Calculated properties

## InLi<sub>2</sub>O<sub>2</sub>F (space group #59), no spin
r2SCAN results
ρ: 4.87 g/cm3
crystal binding energy relative to isolated atoms: 4.33 eV per atom

## CsFe2F6 (space group C2/m)
r2SCAN+U results
ρ: 4.12 g/cm3

## AuGeSb (space group #156)
PBEsol results
ρ: 10.10 g/cm3
mean NN distance: 2.678 Å
unit-cell edge length a: 3.886 Å
length of lattice vector c: 4.920 Å
⟨d<sub>NN</sub>⟩ (Sb site, 6-fold coordination): 2.866 Å

## amorphous SiGeO<sub>x</sub> (Si:Ge = 86:14)
r2SCAN+rVV10 results
remark: a learned potential made the glass
mass density: 2.51 g/cm3

## RuPbTeO<sub>6</sub> (space group #163)
r2SCAN+rVV10 results
ρ: 6.98 g/cm3
decomposition energy (negative if stable): 26 meV atom⁻¹
crystal binding energy relative to isolated atoms: 4.50 eV per atom

## Mo<sub>3</sub>VN<sub>4</sub> (space group #186)
r2SCAN results
ρ: 8.36 g/cm3
decomposition energy (negative if stable): 69 meV atom⁻¹
crystal binding energy relative to isolated atoms: 5.77 eV per atom
density of states at the Fermi level: 0.43 per eV per atom

## ilmenite-type VCuO<sub>3</sub> (space group #148)
r2SCAN results
ρ: 5.47 g/cm3
crystal binding energy relative to isolated atoms: 5.33 eV per atom

## amorphous Ni<sub>0.67</sub>Ir<sub>0.22</sub>Al<sub>0.06</sub>P<sub>0.05</sub>
r2SCAN results
remark: a learned potential made the glass
mass density: 11.928 g/cm3
mean coordination number (MCN): 12.013
average bond distance: 2.529 Å
ΔE<sub>f</sub>: -0.018 eV per atom

## B<sub>2</sub>CS (space group #122)
r2SCAN results
ρ: 3.09 g/cm3
decomposition energy (negative if stable): 75 meV atom⁻¹
crystal binding energy relative to isolated atoms: 5.96 eV per atom

## Mo<sub>5</sub>As<sub>4</sub> (space group #87)
r2SCAN results
ρ: 8.49 g/cm3
decomposition energy (negative if stable): -74 meV atom⁻¹
crystal binding energy relative to isolated atoms: 4.72 eV per atom
density of states at the Fermi level: 0.41 per eV per atom

## WV<sub>3</sub>B<sub>2</sub> (space group #38)
r2SCAN results
ρ: 9.11 g/cm3
decomposition energy (negative if stable): 62 meV atom⁻¹
crystal binding energy relative to isolated atoms: 6.33 eV per atom
density of states at the Fermi level: 0.42 per eV per atom

## InMnZr<sub>2</sub> (space group #51)
r2SCAN results
ρ: 7.07 g/cm3